DFT results

Calculations on orthorhombic Ti8CrSb2 (Immm) with r2SCAN meta-GGA yield a magnetic moment per atom of 0.00 μB per atom.
Calculations on triclinic V2(HPO4)3(PO4) (P1) with r2SCAN+U yield a magnetic moment per atom of 0.04 μB per atom.
Calculations on orthorhombic La(SeO3)Cl (Pnma) with r2SCAN meta-GGA yield a calculated minimum direct energy gap of 5.08 eV.
With DFT (PBEsol), we obtain for cubic Ru2Si3Ge (Pn-3m) a density of states within about 0.4 eV of the Fermi energy of 0.653 states/eV per atom.
With r2SCAN meta-GGA, we obtain for tetragonal NiPd3S4 (P42/m) a Ni-projected mean phonon frequency of 221 1/cm, a Pd-projected mean phonon frequency of 151 1/cm and a S-projected mean phonon frequency of 319 1/cm.
Calculations on the (116) surface of Be2NiO3 (P-4m2) (no spin) with r2SCAN meta-GGA yield a surface energy per unit area of 1.66 J m⁻².
Calculations on tetragonal SrAl2Te4 (I422) with r2SCAN+rVV10 yield a mean Bader atomic volume of strontium of 21.6 Å³, a mean Bader atomic volume of aluminum of 8.0 Å³ and a mean Bader atomic volume of tellurium of 47.6 Å³.
Calculations on cubic Sr2GaTcO6 (Fm-3m) with r2SCAN meta-GGA yield an intensity reflection coefficient at 450 nm of 19 %, an intensity reflection coefficient at 550 nm of 15 %, an intensity reflection coefficient at 633 nm of 13 % and an intensity reflection coefficient at 650 nm of 12 %.
Calculations on Ba2SbAs (Cm) with r2SCAN+rVV10 yield an abs. cross section per particle volume (small sphere in water, 400–700 nm) of 8.7 μm²/μm³ and an abs. cross section per particle volume (small sphere in water, 700–1350 nm) of 3.0 μm²/μm³.
With r2SCAN meta-GGA, we obtain for tetragonal TbCo9Si2 (I41/amd) a distance between nearest cobalt atoms of 2.32 Å, a nearest-neighbour bond length d(Co–Si) of 2.35 Å and a nearest-neighbour bond length d(Tb–Co) of 3.04 Å.
With r2SCAN meta-GGA, we obtain for cubic ZrNbFe4 (F-43m) (remark: metallic, and in good metals electrons carry most of the heat) a bulk-to-shear modulus ratio of 1.72, a vl of 5.82 km/s, a transverse elastic wave velocity vt of 3.33 km/s, an average sound velocity of 3.70 km/s, a ΘD of 454 K and a minimum lattice thermal conductivity of 1.2 W m-1 K-1.
With DFT (PBEsol), we obtain for Cs2GeCl4Br2 (I4/mmm) a ΔEf of -1.44 eV per atom.